Compound	Symmetry	Method	Result
MgAg3Ga2	Cmmm, orthorhombic	DFT (r2SCAN)	energy above hull (E_hull) 43 meV atom⁻¹; E_coh per atom 2.71 eV/atom; DOS at EF 0.30 per eV per atom; Sommerfeld constant without mass enhancement 4.26 mJ/(mol K²); theoretical density 7.85 g/cm^3
RhPt2Cu	Cmmm, orthorhombic	DFT (r2SCAN)	energy above hull (E_hull) 0.0 meV atom⁻¹; E_coh per atom 5.29 eV/atom; DOS at EF 0.81 per eV per atom; Sommerfeld constant without mass enhancement 7.64 mJ/(mol K²); theoretical density 16.46 g/cm^3; spin-orbit-corrected formation energy per atom -0.118 eV/atom
Ni2Pd6Zn	Fmmm, orthorhombic	DFT (r2SCAN)	energy above hull (E_hull) 21 meV atom⁻¹; E_coh per atom 4.08 eV/atom; DOS at EF 0.79 per eV per atom; Sommerfeld constant without mass enhancement 16.74 mJ/(mol K²); theoretical density 10.95 g/cm^3
La7PtBr12	R-3	r2SCAN+rVV10	energy above hull (E_hull) 44 meV atom⁻¹; E_coh per atom 4.64 eV/atom; DOS at EF 0.24 per eV per atom; Sommerfeld constant without mass enhancement 11.2 mJ/(mol K²); theoretical density 5.06 g/cm^3; spin-orbit-corrected formation energy per atom -1.967 eV/atom
Sc6SnSe4	Cmcm	DFT (r2SCAN)	energy above hull (E_hull) 40 meV atom⁻¹; E_coh per atom 4.89 eV/atom; DOS at EF 0.64 per eV per atom; Sommerfeld constant without mass enhancement 16.6 mJ/(mol K²); theoretical density 4.93 g/cm^3; spin-orbit-corrected formation energy per atom -1.477 eV/atom
Pt5Ag3	C2/m, monoclinic	DFT (r2SCAN)	energy above hull (E_hull) 54 meV atom⁻¹; E_coh per atom 4.63 eV/atom; DOS at EF 0.86 per eV per atom; Sommerfeld constant without mass enhancement 16.16 mJ/(mol K²); theoretical density 16.96 g/cm^3; spin-orbit-corrected formation energy per atom -0.002 eV/atom
Cs3MgBr6	Cmc21	r2SCAN+rVV10	energy above hull (E_hull) 105 meV atom⁻¹; E_coh per atom 2.99 eV/atom; DOS at EF 0.05 per eV per atom; Sommerfeld constant without mass enhancement 1.1 mJ/(mol K²); theoretical density 3.44 g/cm^3
Ca3YbSb3	Cc, monoclinic	r2SCAN+rVV10	energy above hull (E_hull) 3 meV atom⁻¹; E_coh per atom 3.69 eV/atom; DOS at EF 0.76 per eV per atom; Sommerfeld constant without mass enhancement 12.46 mJ/(mol K²); theoretical density 5.33 g/cm^3; spin-orbit-corrected formation energy per atom -1.236 eV/atom
Ho5Co4Si14	P2_1/c, monoclinic	DFT (r2SCAN)	energy above hull (E_hull) 0.0 meV atom⁻¹; DOS at EF 0.29 per eV per atom; Sommerfeld constant without mass enhancement 15.9 mJ/(mol K²); theoretical density 6.59 g/cm^3; M_tot (excl. 4f) 1.38 μB per formula unit
Hf3Mn2Zn	P4/mmm, tetragonal	DFT (r2SCAN)	energy above hull (E_hull) 104 meV atom⁻¹; E_coh per atom 4.60 eV/atom; DOS at EF 1.05 per eV per atom; Sommerfeld constant without mass enhancement 14.82 mJ/(mol K²); theoretical density 11.16 g/cm^3; spin-orbit-corrected formation energy per atom -0.101 eV/atom
SrCo2AsP	I4mm	DFT (r2SCAN)	energy above hull (E_hull) 63 meV atom⁻¹; E_coh per atom 4.23 eV/atom; DOS at EF 0.50 per eV per atom; Sommerfeld constant without mass enhancement 5.85 mJ/(mol K²); theoretical density 5.98 g/cm^3
Hf3Ti3CoAs2	P-62m	DFT (r2SCAN)	energy above hull (E_hull) 13 meV atom⁻¹; E_coh per atom 5.60 eV/atom; DOS at EF 0.76 per eV per atom; Sommerfeld constant without mass enhancement 16.11 mJ/(mol K²); theoretical density 9.66 g/cm^3; spin-orbit-corrected formation energy per atom -0.752 eV/atom
Tl3Sc2InTe6	C2/m, monoclinic	r2SCAN+rVV10	energy above hull (E_hull) 44 meV atom⁻¹; E_coh per atom 3.60 eV/atom; DOS at EF 0.16 per eV per atom; Sommerfeld constant without mass enhancement 4.4 mJ/(mol K²); theoretical density 6.93 g/cm^3; spin-orbit-corrected formation energy per atom -0.798 eV/atom
La3Ir4P4	Immm, orthorhombic	DFT (r2SCAN)	energy above hull (E_hull) 31 meV atom⁻¹; E_coh per atom 6.13 eV/atom; DOS at EF 0.34 per eV per atom; Sommerfeld constant without mass enhancement 8.8 mJ/(mol K²); theoretical density 10.56 g/cm^3; spin-orbit-corrected formation energy per atom -1.226 eV/atom
Sr2CuGa7	P-4m2	DFT (r2SCAN)	energy above hull (E_hull) 9 meV atom⁻¹; E_coh per atom 3.18 eV/atom; DOS at EF 0.27 per eV per atom; Sommerfeld constant without mass enhancement 6.3 mJ/(mol K²); theoretical density 5.97 g/cm^3
La2In2Sn	C2/m, monoclinic	DFT (r2SCAN)	energy above hull (E_hull) 77 meV atom⁻¹; E_coh per atom 3.88 eV/atom; DOS at EF 0.17 per eV per atom; Sommerfeld constant without mass enhancement 1.95 mJ/(mol K²); theoretical density 6.74 g/cm^3; spin-orbit-corrected formation energy per atom -0.704 eV/atom